With r2SCAN, we obtain for orthorhombic Ga<sub>5</sub>Ru<sub>3</sub>Sm<sub>2</sub> (Ibam) (remark: 4f moments left out; the magnetic order is undecided) a total magnetic moment of 0.49 μB/formula unit.
Calculations on cubic LiNb<sub>3</sub> (Pm-3n) with r2SCAN yield a total spin moment of 0.00 μB per formula unit.
With SCAN, we obtain for monoclinic CrHfN<sub>4</sub>Zr<sub>2</sub> (C2/m) (remark: another spin order may be lower) a total spin moment per formula unit of 2.28 μB.
Calculations on trigonal Co<sub>2</sub>Pd (P-3m1) with PBE yield a net magnetic moment of 3.79 μB per formula unit.
With r2SCAN, we obtain for Li2PbSiO4 (I-42m) a net magnetic moment of 0.00 μB/formula unit.
With r2SCAN+rVV10, we obtain for trigonal SiSnTe<sub>3</sub> (P-31m) a magnetic moment of 0.00 μB per formula unit.
Calculations on NaBiMo2O8 (I-4) with r2SCAN+rVV10 yield a net magnetic moment of 0.00 μB per formula unit.
With r2SCAN+rVV10, we obtain for rhombohedral Cl<sub>6</sub>Na<sub>3</sub>Yb (R3) a magnetic moment of 0.00 μB/formula unit.
With r2SCAN, we obtain for full-Heusler Ni<sub>2</sub>SnZr a total magnetic moment per formula unit of 0.00 μB.
With PBEsol, we obtain for ErAl2Ge2 (P-3m1) (remark: other calculations of this phase find no net moment) a magnetic moment of 2.40 μB/formula unit.
With PBEsol, we obtain for trigonal NiPd (P-3m1) (remark: another spin order may be lower) a net magnetisation per formula unit of 0.96 μB.
Calculations on HfMn2O6 (P-31m) with PBEsol (remark: not the ground state) yield a magnetic moment of 6.00 μB/formula unit.
With r2SCAN, we obtain for tetragonal AlBeRe<sub>2</sub> (P4mm) a net moment per formula unit of 0.00 μB.
Calculations on hexagonal Mo<sub>2</sub>PbS<sub>6</sub>Zr (P6<sub>3</sub>/m) with r2SCAN yield a total spin moment of 0.00 μB per formula unit.
Calculations on cubic perovskite FeO<sub>3</sub>Sr with PBEsol yield a magnetic moment of 3.39 μB/formula unit.
Calculations on orthorhombic Ge<sub>12</sub>O<sub>47</sub>SSn<sub>12</sub> (Amm2) with B3LYP yield a total magnetic moment of 0.00 μB per formula unit.
Calculations on cubic BCoFeMn (F-43m) with r2SCAN yield a net magnetisation per formula unit of 0.00 μB.
With r2SCAN, we obtain for Sc5As4Se (I4/m) a net magnetic moment of 0.00 μB/formula unit.
With r2SCAN, we obtain for monoclinic LiMnNa<sub>3</sub>O<sub>3</sub> (Cc) a net magnetisation per formula unit of 0.00 μB.
With r2SCAN, we obtain for orthorhombic PtRhSiY (Cmcm) a net magnetic moment of 0.00 μB/formula unit.
With PBE, we obtain for tetragonal As<sub>4</sub>MgMn<sub>3</sub>Na<sub>4</sub> (P-42m) a total spin moment of 0.00 μB/formula unit.
Calculations on tetragonal MnPd<sub>6</sub>Te (P4/mmm) with r2SCAN yield a magnetic moment per formula unit of 0.00 μB.
With r2SCAN, we obtain for Sr2FeTiO6 (C2/m) a magnetic moment of 0.00 μB/formula unit.
Calculations on monoclinic FeBr<sub>2</sub>·2H<sub>2</sub>O (Cm) with r2SCAN+U+rVV10 yield a magnetic moment of 0.00 μB per formula unit.